## amorphous Al2O3, La on Al's site, mean over sites
HSE06 results
remark: this method missed its lab check; a learned potential made the glass; only 3 of 6 sites gave a value
vertical charge transition level above the VBM, charge +1 to 0: 2.59 eV
vertical transition level (+1 → 0), depth below the conduction band minimum: 2.91 eV
vertical charge transition level above the VBM, charge -1 to 0: 3.98 eV
vertical transition level (-1 → 0), depth below the conduction band minimum: 1.53 eV

## amorphous Si3N4, interstitial B, mean over sites
HSE06 results
remark: this method missed its lab check in oxides; a learned potential made the glass; only 1 of 6 sites gave a value
vertical charge transition level above the VBM, charge +1 to +2: -0.40 eV
vertical transition level (+1 → +2), depth below the conduction band minimum: 4.31 eV

## amorphous Si₄N₂O₅, V_N, mean over sites
HSE06 results
remark: this method missed its lab check in oxides; a learned potential made the glass; HSE06 spreads holes too much in silica
vertical charge transition level above the VBM, charge +2 to +1: 3.04 eV
vertical transition level (+2 → +1), depth below the conduction band minimum: 2.54 eV
vertical charge transition level above the VBM, charge 0 to +1: 0.57 eV
vertical transition level (0 → +1), depth below the conduction band minimum: 4.85 eV
vertical charge transition level above the VBM, charge 0 to -1: 5.16 eV
vertical transition level (0 → -1), depth below the conduction band minimum: 0.26 eV

## amorphous Hf₂Si₂N₂O₅, Nᵢ, mean over sites
HSE06 results
remark: this method missed its lab check in oxides; a learned potential made the glass
vertical charge transition level above the VBM, charge +1 to 0: 3.52 eV
vertical transition level (+1 → 0), depth below the conduction band minimum: 0.91 eV
vertical charge transition level above the VBM, charge 0 to +1: 0.35 eV
vertical transition level (0 → +1), depth below the conduction band minimum: 4.08 eV
vertical charge transition level above the VBM, charge 0 to -1: 3.61 eV
vertical transition level (0 → -1), depth below the conduction band minimum: 0.77 eV

## amorphous La2O3, Sr on La's site, mean over sites
HSE06 results
remark: this method missed its lab check; a learned potential made the glass; only 1 of 6 sites gave a value
vertical charge transition level above the VBM, charge -1 to 0: -0.15 eV
vertical transition level (-1 → 0), depth below the conduction band minimum: 4.82 eV

## amorphous SrTiO₃, N_O, mean over sites
HSE06 results
remark: this method missed its lab check; a learned potential made the glass; often inside a band
vertical charge transition level above the VBM, charge 0 to +1: 0.10 eV
vertical transition level (0 → +1), depth below the conduction band minimum: 4.71 eV

## amorphous HfO₂, vanadium-on-Hf substitution, mean over sites
HSE06 results
remark: this method missed its lab check; a learned potential made the glass; often inside a band
vertical charge transition level above the VBM, charge -1 to -2: 5.58 eV
vertical transition level (-1 → -2), depth below the conduction band minimum: 0.04 eV

## amorphous Si2N2O, interstitial Mg, mean over sites
HSE06 results
remark: this method missed its lab check in oxides; a learned potential made the glass; only 1 of 6 sites gave a value
vertical charge transition level above the VBM, charge +2 to +1: 3.59 eV
vertical transition level (+2 → +1), depth below the conduction band minimum: 1.12 eV
vertical charge transition level above the VBM, charge +1 to +2: 1.06 eV
vertical transition level (+1 → +2), depth below the conduction band minimum: 3.65 eV
vertical charge transition level above the VBM, charge +1 to 0: 4.15 eV
vertical transition level (+1 → 0), depth below the conduction band minimum: 0.56 eV

## amorphous SiO₂, Se_Si, mean over sites
HSE06 results
remark: this method missed its lab check; a learned potential made the glass; HSE06 spreads holes too much in silica
vertical charge transition level above the VBM, charge +2 to +1: 3.92 eV
vertical transition level (+2 → +1), depth below the conduction band minimum: 3.58 eV
vertical charge transition level above the VBM, charge +1 to 0: 3.05 eV
vertical transition level (+1 → 0), depth below the conduction band minimum: 4.45 eV
vertical charge transition level above the VBM, charge 0 to +1: 0.16 eV
vertical transition level (0 → +1), depth below the conduction band minimum: 7.34 eV

## amorphous La2Hf2O7, interstitial H, mean over sites
HSE06 results
remark: this method missed its lab check; a learned potential made the glass
vertical charge transition level above the VBM, charge -1 to 0: 0.16 eV
vertical transition level (-1 → 0), depth below the conduction band minimum: 5.17 eV

## amorphous SnO₂, C_O, mean over sites
HSE06 results
remark: this method missed its lab check; a learned potential made the glass; only 1 of 6 sites gave a value
vertical charge transition level above the VBM, charge +1 to +2: 0.84 eV
vertical transition level (+1 → +2), depth below the conduction band minimum: 1.54 eV

## amorphous TiO₂, Lu_Ti, mean over sites
HSE06 results
remark: this method missed its lab check; a learned potential made the glass
vertical charge transition level above the VBM, charge 0 to -1: 2.66 eV
vertical transition level (0 → -1), depth below the conduction band minimum: 1.58 eV

## amorphous La₂Si₂O₇, Cᵢ, mean over sites
HSE06 results
remark: this method missed its lab check; a learned potential made the glass; only 1 of 6 sites gave a value
vertical charge transition level above the VBM, charge +4 to +3: 4.93 eV
vertical transition level (+4 → +3), depth below the conduction band minimum: 0.60 eV

## amorphous ZrSiO4, C on Si's site, mean over sites
HSE06 results
remark: this method missed its lab check; a learned potential made the glass
vertical charge transition level above the VBM, charge -2 to -1: 0.88 eV
vertical transition level (-2 → -1), depth below the conduction band minimum: 4.69 eV

## amorphous GeO₂, Cuᵢ, mean over sites
HSE06 results
remark: this method missed its lab check; a learned potential made the glass; often inside a band
vertical charge transition level above the VBM, charge +1 to +2: 0.16 eV
vertical transition level (+1 → +2), depth below the conduction band minimum: 5.00 eV

## amorphous Nb₂O₅, holes trapped by the film itself, mean over sites
HSE06 results
remark: this method missed its lab check; a learned potential made the glass; only 1 of 6 sites gave a value
vertical charge transition level above the VBM, charge +2 to +1: 4.35 eV
vertical transition level (+2 → +1), depth below the conduction band minimum: -0.03 eV